First-principles data

When La5LuO9 (P3m1) is calculated with MACE-MPA-0+D3(BJ) (machine-learned potential), the cell volume (Z = 1) is 232.4 Å³ and the volume per atom is 15.50 Å³.

We ran revPBE on beta-Ag2Te (P2_1/c) and found that its cell volume (12 atoms) is 291.8 Å³.

We ran Stillinger-Weber (force field) on ordered Cd0.5Zn0.5Te (P3m1) and found that its cell volume is 124.1 Å³, its number of atoms in the cell is 4 and its volume per atom is 31.02 Å³.

When ordered HgSn0.5Si0.5As2 (I-4) is calculated with r2SCAN+rVV10, the cell volume (16 atoms) is 414.1 Å³.

We ran MACE-MPA-0 (machine-learned potential) on Cs3BS2O (Pm) and found that its cell volume (14 atoms) is 661.0 Å³.

We ran r2SCAN+rVV10 on Th2CdZnAs2N2 (P2/m) and found that its cell volume is 317.1 Å³ and its number of formula units Z is 2.

When beta-UO3 is calculated with vdW-DF2, the cell volume is 666.0 Å³ and the number of formula units Z is 10.

We ran r2SCAN on W2Re3Co3B4 (Pm) and found that its cell volume (12 atoms) is 125.5 Å³.